First-principles data

When InKRb2IBr3 [Pm] is calculated with r2SCAN, the E_f is -1.69 eV/atom.